Computed values

With LC-ωPBE, we obtain for RbKNaAs (space group P63mc) a cell volume V of 267.5 Å³ and a number of atoms in the cell of 8.

With r2SCAN, we obtain for Ta4Mo3Rh (space group Pmmm, No. 47) a unit cell volume of 131.4 Å³ and a number of formula units Z of 1.

With SevenNet-0 (machine-learned potential), we obtain for Ca2Sr2SiGe (space group P-4m2, No. 115) a cell volume of 203.1 Å³ and a number of formula units Z of 1.

With PBE, we obtain for Ba2Lu3F13 (space group Cm, No. 8) a volume of the unit cell (Z = 2) of 603.0 Å³.

With r2SCAN, we obtain for CrRh4CuAl2 (space group P4/mmm, No. 123) a cell volume V of 105.5 Å³ and a number of formula units Z of 1.

With PBEsol, we obtain for Mn5Fe2Ni7 (space group P4/mmm, No. 123) a volume of the conventional unit cell (Z = 1) of 162.2 Å³.

With rVV10, we obtain for Bi3S3O2 (space group I4/mmm, No. 139) a volume of the unit cell of 690.5 Å³ and a number of formula units Z of 4.

With MS-PBEl, we obtain for VPdNi2Ge2 (space group P4mm) a cell volume V (6 atoms) of 79.10 Å³.

With r2SCAN, we obtain for Bi2ZnB2O7 (space group Pba2, No. 32) a unit-cell volume of 584.6 Å³ and a number of formula units Z of 4.

With r2SCAN, we obtain for Mo3Pt (space group P2_1/m, No. 11) a volume of the unit cell (16 atoms) of 247.2 Å³.

Calculations on Cr4AlGa (space group Cmmm) with PET-OMat-S (machine-learned potential) yield a cell volume of 151.0 Å³ and a number of formula units Z of 2.

Calculations on HfTi3As2P2 (space group P3m1) with r2SCAN yield a volume of the unit cell (8 atoms) of 135.0 Å³.